Simulation summary

Calculations on Fm-3m Co2FeAl(110) on F-43m CdS(110) with r2SCAN+rVV10 (remark: this method failed a lab check: work of separation) yield a work of separation of 1.69 J/m².

With r2SCAN+rVV10, we obtain for a rutile RuO2(101)/rhombohedral MgB9N(10-11) junction (remark: this method failed a lab check: work of separation) a work of separation of 3.37 J/m².

Calculations on a hexagonal Mg(10-11)/B2 TiTc(100) junction, coincidence cell 3 with r2SCAN+rVV10 yield a work of separation of 3.34 J/m², a shortest distance across of 2.77 Å and a contact potential of -0.385 eV.

Calculations on a B27-TiB(001)/trigonal Te(10-10) junction with r2SCAN+rVV10 (remark: this method failed a lab check: work of separation) yield a work of separation of 2.38 J/m².

With r2SCAN+rVV10, we obtain for a rhombohedral ZnSnF6(01-12)/trigonal Si3N4(10-10) junction a work of separation of 2.25 J/m², a shortest distance across of 1.57 Å and an interface dipole of 1.09 eV.

Calculations on Ni(111) on SrO-ended SrTiO3(001) (cubic perovskite structure) with r2SCAN+rVV10 (remark: this method failed a lab check: a work of adhesion's change between two substrates) yield a work of separation of 1.03 J/m², a work of adhesion (at most twice the metal's surface energy) of 1.03 J/m² and a contact angle of 126 degrees.

With r2SCAN+rVV10, we obtain for P-3m1 HfS2(0001) on R-3 CaSnO3(0001) a work of separation of 0.352 J/m², a shortest distance across of 2.86 Å and an interface dipole of 0.938 eV.

With r2SCAN+rVV10, we obtain for Pm-3m ScRh3(100) on P4/nmm WO3(001) (remark: this method failed a lab check: work of separation) a work of separation of 2.26 J/m².